Calculated properties

We ran r²SCAN + spin-orbit coupling on conduction-band electrons in BaBeSiO₄ [#8] and found that its Seebeck coefficient at 900 K (doping 1e+18 per cm³) is -552 μV/K, its Seebeck coefficient at 900 K (doping 1e+19 per cm³) is -355 μV/K and its Seebeck coefficient at 900 K (doping 1e+20 per cm³) is -170 μV/K. We ran HSE06 + spin-orbit coupling on conduction-band electrons in cristobalite-type germanium dioxide [#92] and found that its Seebeck coefficient at 900 K (doping 1e+18 per cm³) is -533 μV/K, its Seebeck coefficient at 900 K (doping 1e+19 per cm³) is -337 μV/K and its Seebeck coefficient at 900 K (doping 1e+20 per cm³) is -155 μV/K. We ran HSE06 + spin-orbit coupling on hole transport in tetragonal LaBiOS₂ and found that its Seebeck coefficient at 900 K (doping 1e+18 per cm³) is 16 μV/K, its Seebeck coefficient at 900 K (doping 1e+19 per cm³) is 361 μV/K, its Seebeck coefficient at 900 K (doping 1e+20 per cm³) is 215 μV/K and its Seebeck coefficient at 900 K (doping 1e+21 per cm³) is 78 μV/K. When hole transport in Na₃SnSi₃O₉F [#12] is calculated with HSE06 + spin-orbit coupling (remark: The holes are so heavy that they may hop rather than move in bands, which the calculation assumes), the Seebeck coefficient at 900 K (doping 1e+18 per cm³) is 785 μV/K, the Seebeck coefficient at 900 K (doping 1e+19 per cm³) is 587 μV/K, the Seebeck coefficient at 900 K (doping 1e+20 per cm³) is 389 μV/K and the Seebeck coefficient at 900 K (doping 1e+21 per cm³) is 192 μV/K. We ran HSE06 + spin-orbit coupling on conduction-band electrons in BaAs₂O₆ [#15] and found that its Seebeck coefficient at 900 K (doping 1e+18 per cm³) is -549 μV/K, its Seebeck coefficient at 900 K (doping 1e+19 per cm³) is -352 μV/K and its Seebeck coefficient at 900 K (doping 1e+20 per cm³) is -168 μV/K. When holes in marcasite-type FeP2 [Pnnm] is calculated with HSE06 + spin-orbit coupling, the Seebeck coefficient at 900 K (doping 1e+18 per cm³) is 772 μV/K, the Seebeck coefficient at 900 K (doping 1e+19 per cm³) is 574 μV/K, the Seebeck coefficient at 900 K (doping 1e+20 per cm³) is 379 μV/K and the Seebeck coefficient at 900 K (doping 1e+21 per cm³) is 201 μV/K. We ran r²SCAN + spin-orbit coupling on holes in C4H6O6Zn [P21/c] and found that its Seebeck coefficient at 900 K (doping 1e+18 per cm³) is 864 μV/K, its Seebeck coefficient at 900 K (doping 1e+19 per cm³) is 665 μV/K, its Seebeck coefficient at 900 K (doping 1e+20 per cm³) is 466 μV/K and its Seebeck coefficient at 900 K (doping 1e+21 per cm³) is 266 μV/K. When hole transport in tetragonal cesium azide [#140] is calculated with HSE06 + spin-orbit coupling, the Seebeck coefficient at 900 K (doping 1e+18 per cm³) is 897 μV/K, the Seebeck coefficient at 900 K (doping 1e+19 per cm³) is 698 μV/K, the Seebeck coefficient at 900 K (doping 1e+20 per cm³) is 500 μV/K and the Seebeck coefficient at 900 K (doping 1e+21 per cm³) is 302 μV/K.